RaSr2Te3 (P-3m1) by r2SCAN+rVV10 → unit-cell volume 241.0 Å³, number of atoms in the cell 6, volume per atom 40.16 Å³
BaNb2O4 (Pbcn) by r2SCAN → unit cell volume (28 atoms) 401.5 Å³
BaSc2FeO6 (R-3) by PET-OMat-S (machine-learned potential) → unit cell volume (hexagonal axes, Z = 3) 429.4 Å³, volume per atom 14.31 Å³
YScB4 (Pmmm) by MACE-MPA-0 (machine-learned potential) → volume of the conventional unit cell (Z = 1) 65.59 Å³
CaSiO2S (P4mm) by rMS-RPBEl → unit-cell volume (Z = 1) 69.00 Å³, volume per atom 13.80 Å³
TiCoNiCu (Pmmm) by PBEsol → unit-cell volume (4 atoms) 45.74 Å³
hcp tantalum by LDA → unit cell volume 35.28 Å³, number of atoms in the cell 2
GaAlSi2As2 (P3m1) by r2SCAN → unit cell volume 131.5 Å³, number of formula units Z 1, volume per atom 21.92 Å³
Pb2TiSnO6 (P4/mmm) by MACE-MPA-0+D3(BJ) (machine-learned potential) → conventional cell volume (Z = 1) 130.0 Å³
Hf2Cl4I3Br (P1) by HSE06+D3 → volume of the unit cell 358.0 Å³, number of formula units Z 1, volume per atom 35.80 Å³
cubic lanthanum dihydride by HSE06+D3 → conventional cell volume 172.4 Å³, number of formula units Z 4, volume per atom 14.37 Å³
HfMoC2 (R-3m) by PBEsol → unit cell volume (hexagonal axes, Z = 3) 132.5 Å³
Hg2Cd2O3Se (P4/mmm) by MACE-MPA-0 (machine-learned potential) → cell volume (8 atoms) 139.8 Å³, volume per atom 17.47 Å³
CsRb2Ga9 (I-4m2) by PET-OMat-S (machine-learned potential) → unit cell volume 633.6 Å³, number of formula units Z 2
Ba2SrZr2SnO9 (P3m1) by MACE-MPA-0 (machine-learned potential) → unit cell volume 223.6 Å³, number of formula units Z 1, volume per atom 14.91 Å³
Ni5RuAl6 (Cmmm) by r2SCAN → unit cell volume 288.6 Å³, number of formula units Z 2
InAlBN3 (P3m1) by MACE-MPA-0 (machine-learned potential) → unit cell volume 127.9 Å³, number of atoms in the cell 12
sulvanite-type copper niobium selenide by vdW-DF2 → unit cell volume (8 atoms) 204.6 Å³
ordered Ba0.5Sr0.5TiO3 (I4mm) by PBEsol → unit cell volume 246.5 Å³, number of atoms in the cell 20
CrP (chromium phosphide) (I4_1md) by r2SCAN → unit-cell volume (Z = 4) 97.17 Å³
Sr3AsN (C2/m) by r2SCAN+rVV10 → unit cell volume 523.2 Å³, number of formula units Z 4
MnC4N6 (manganese dicyanamide) (P4_2/mnm) by r2SCAN (remark: not the ground state) → cell volume V 360.9 Å³, number of formula units Z 2, volume per atom 16.41 Å³
InGa3PSb3 (Pmm2) by PBEsol → cell volume V 221.2 Å³, number of formula units Z 1
YPd2ZnGa2 (P-3m1) by r2SCAN → cell volume 105.6 Å³, number of atoms in the cell 6, volume per atom 17.59 Å³
MgCdZn5O7 (R3m) by MACE-MPA-0 (machine-learned potential) → volume of the unit cell (hexagonal axes, Z = 3) 545.2 Å³
CoNi (R-3m) by EAM (force field) (remark: doubtful: it relaxed to a cell whose proportions differ from the given one's by over 8%) → unit cell volume (hexagonal axes) 67.47 Å³, number of atoms in the cell 6, volume per atom 11.25 Å³
CoInNi (P3m1) by MACE-MPA-0 (machine-learned potential) → unit cell volume (Z = 1) 44.26 Å³
ordered Ga0.5Al0.5As (P3m1) by PBEsol → volume of the conventional unit cell 91.19 Å³, number of atoms in the cell 4
ordered Ga1.5Al0.5O3 (R-3) by r2SCAN+D3(BJ)-ATM → volume of the conventional unit cell (hexagonal axes) 573.5 Å³, number of atoms in the cell 60
CsBiO3 (Pm-3m) by PW91 → conventional cell volume (Z = 1) 86.35 Å³
body-centered cubic niobium by EAM (force field) → conventional cell volume 36.20 Å³, number of atoms in the cell 2
Zn2GeO3 (Fm-3c) by r2SCAN → cell volume (Z = 32) 2496 Å³